formula & symmetry & functional & volume, as a learned potential alone relaxes it [Å³ per atom] & formation energy, as a learned potential alone relaxes it [eV per atom] & energy above rivals, as a learned potential alone relaxes it [meV per atom] \\
\hline
NbV$_{2}$Al & P4$_{2}$/mmc, no. 131 & the learned potential PET-OMATPES, at its own relaxed structure and not DFT's & 15.29 & -0.128 & 95 \\
YRhIr$_{2}$Ga$_{2}$ & Cmm2, no. 35 & a learned potential, which relaxed it where DFT didn't & 16.83 & -0.721 & 77 \\
Mn$_{2}$OF$_{2}$ & I4$_{1}$/amd, no. 141 & a learned potential, which relaxed it where DFT didn't & 13.46 & -2.502 & 107 \\
NaInTi2O2 & P-6m2 & a learned potential, which relaxed it where DFT didn't & 13.39 & -1.815 & 83 \\
Y$_{2}$Ru$_{2}$Sn & P4/mbm, no. 127 & a learned potential, which relaxed it where DFT didn't & 20.86 & -0.457 & 93 \\
Na2MnIrO6 & R-3 & a learned potential, which relaxed it where DFT didn't & 10.27 & -1.332 & 110 \\
CaNb$_{2}$N$_{4}$ & P2/c, no. 13 & the learned potential PET-MAD, at its own relaxed structure and not DFT's & 13.97 & -1.186 & 35 \\
Ti2Be2P3 & R-3m & a learned potential, which relaxed it where DFT didn't & 13.78 & -0.748 & 74 \\
Nb$_{3}$Ni$_{2}$Rh$_{4}$B$_{6}$ & P1, no. 1 & a learned potential, which relaxed it where DFT didn't & 10.61 & -0.531 & 47 \\
Ir4InS2 & R-3m & the learned potential PET-MAD, at its own relaxed structure and not DFT's & 16.01 & -0.107 & 238 \\
Li$_{2}$EuLuO$_{4}$ & P2$_{1}$/m, no. 11 & a learned potential, which relaxed it where DFT didn't & 12.28 & -3.118 & 19 \\